According to r2SCAN+rVV10, SnIn<sub>2</sub>ZnSb<sub>4</sub> (#121) has an area-averaged γ of the equilibrium crystal shape (ECS) of 0.62 J m⁻², a surface area fraction of the dominant form on the equilibrium crystal shape of 46 %, an equilibrium morphology flatness of 1, a Wulff shape elongation of 1.09, an equilibrium crystal shape (ECS) sphericity Ψ of 0.95 and a formation energy of a 5 nm nanoparticle of 0.023 eV per atom.